## KYbP2O7·2H2O (P21/c)
DFT (r2SCAN) results
electron effective mass: 49.00 m_e

## S2SnZn (C2)
optB88-vdW results
electron effective mass: 0.49 m_e

## RbVO(SO4)2 (P212121)
DFT (r2SCAN) results
electron effective mass: 2.70 m_e

## AgF4Na (I4/mcm)
DFT (r2SCAN) results
electron effective mass: 3.20 m_e